Computed values

| crystal | space group | case | method | remark | lowest stable q [e] |
|---|---|---|---|---|---|
| InGaZnO<sub>4</sub> | P2/m, no. 10 | defect pair of the hydrogen interstitial and a gallium vacancy, an ordered alloy | HSE06 | shallow levels aren't counted | -2 |
| A-type La<sub>2</sub>O<sub>3</sub> | - | defect pair of lanthanum-site strontium and lanthanum-site aluminum | HSE06 | shallow levels aren't counted | -1 |